Computed values

Q: What does r²SCAN give for non-crystalline Ge₄₆Se₃₇Si₁₇ (remark: a learned potential made the glass)?
A: The total dielectric constant (electronic + ionic) is 17.719.

Task: estimate the r²SCAN result for non-crystalline SiO₂-TiO₂ (25 mol% TiO₂, balance SiO₂) (remark: a learned potential made the glass).
Answer: total dielectric constant (electronic + ionic) 5.387

Task: estimate the r²SCAN result for non-crystalline TiO₂-HfO₂-Nb₂O₅ (molar ratio 42.9:38.1:19) (remark: a learned potential made the glass).
Answer: total dielectric constant (electronic + ionic) 22.824

Q: What does r²SCAN give for non-crystalline SnO₂-ZnO (49 mol% ZnO, balance SnO₂) (remark: a learned potential made the glass)?
A: The total dielectric constant (electronic + ionic) is 13.6.

Task: estimate the r²SCAN result for amorphous Zr50La29Hf21 oxide (remark: a learned potential made the glass).
Answer: total dielectric constant (electronic + ionic) 23.042

Task: estimate the r²SCAN result for non-crystalline Se₄₄Ge₃₁Si₁₃In₁₂ (remark: a learned potential made the glass).
Answer: total dielectric constant (electronic + ionic) 20.171

Task: estimate the r²SCAN result for non-crystalline Si₀.₇₈B₀.₂₂O₀.₈₉N₀.₆₇ (remark: a learned potential made the glass).
Answer: total dielectric constant (electronic + ionic) 5.29

Task: estimate the r²SCAN result for non-crystalline Si₀.₇Al₀.₁₈B₀.₁₂O₁.₃₂N₀.₃₅ (remark: a learned potential made the glass).
Answer: total dielectric constant (electronic + ionic) 5.00

Task: estimate the r²SCAN result for non-crystalline HfO₂-La₂O₃-Sc₂O₃ (molar ratio 90.1:4.9:4.9) (remark: a learned potential made the glass).
Answer: total dielectric constant (electronic + ionic) 21.581

Q: What does r²SCAN give for amorphous Si63Ba20B17 oxide (remark: a learned potential made the glass)?
A: The total dielectric constant (electronic + ionic) is 6.517.

Task: estimate the r²SCAN+rVV10 result for non-crystalline S₇₆Sb₂₄ (remark: a learned potential made the glass).
Answer: static dielectric constant (electronic + ionic) 16.3

Q: What does r²SCAN give for amorphous Ta93Ge7 oxide (remark: a learned potential made the glass)?
A: The total dielectric constant (electronic + ionic) is 18.162.

Task: estimate the r²SCAN result for amorphous Hf40Al31Ta29 oxide (remark: a learned potential made the glass).
Answer: total dielectric constant (electronic + ionic) 15.571

Task: estimate the r²SCAN result for amorphous In84W16 oxide (remark: a learned potential made the glass).
Answer: total dielectric constant (electronic + ionic) 18.4

Q: What does r²SCAN give for non-crystalline TiO₂-WO₃-SiO₂ (molar ratio 67:24:9) (remark: a learned potential made the glass)?
A: The total dielectric constant (electronic + ionic) is 19.8.

Q: What does r²SCAN give for amorphous Si66Ba34 oxide (remark: a learned potential made the glass)?
A: The total dielectric constant (electronic + ionic) is 8.328.

Task: estimate the r²SCAN result for non-crystalline HfO₂-La₂O₃-MgO (molar ratio 72:22:6.1) (remark: a learned potential made the glass).
Answer: total dielectric constant (electronic + ionic) 21.478

Task: estimate the r²SCAN result for amorphous Zr55Hf19Si16Ti10 oxide (remark: a learned potential made the glass).
Answer: total dielectric constant (electronic + ionic) 18.594

Task: estimate the r²SCAN result for non-crystalline Si₀.₆₉Mg₀.₂₃B₀.₀₈O₁.₆N₀.₀₈ (remark: a learned potential made the glass).
Answer: total dielectric constant (electronic + ionic) 5.425